[PBEsol] BaPtTeO6 (P312) (remark: without LO-TO splitting): highest zone-center phonon = 650 cm-1